First-principles data

## TlSr2YBr8 (P2/m)
r2SCAN + SOC results
magnitude of the valence-band spin splitting: 0.00 meV
valence-band spin-splitting coefficient α: 0.00 eV Å
conduction band spin-splitting energy: 0.00 meV
CB spin-splitting coefficient α: 0.00 eV Å

## Bi₆PbS₁₀ (R3̄m, no. 166)
r2SCAN + SOC results
magnitude of the valence-band spin splitting: 0.00 meV
valence-band spin-splitting coefficient α: 0.00 eV Å
conduction band spin-splitting energy: 0.00 meV
CB spin-splitting coefficient α: 0.00 eV Å

## AgTl₂I₃ (R3̄, no. 148)
r2SCAN + SOC results
magnitude of the valence-band spin splitting: 0.00 meV
valence-band spin-splitting coefficient α: 0.00 eV Å
conduction band spin-splitting energy: 0.00 meV
CB spin-splitting coefficient α: 0.00 eV Å

## Na5Bi(P2O7)2 (P-1)
r2SCAN + SOC results
magnitude of the valence-band spin splitting: 0.00 meV
valence-band spin-splitting coefficient α: 0.00 eV Å
conduction band spin-splitting energy: 0.00 meV
CB spin-splitting coefficient α: 0.00 eV Å